First-principles data

1. tetragonal Mn-Ir compound MnIr<sub>4</sub> (space group I4/m, #87): DFT-PBEsol 300 K current-weighted mean free path of conduction electrons 4.9 nm, unsigned degree of spin polarization of the electric current 0.0 %
2. tetragonal platinum manganese (space group P4/mmm, #123): DFT-PBEsol 300 K current-weighted mean free path of conduction electrons 49 nm, unsigned degree of spin polarization of the electric current 0.0 %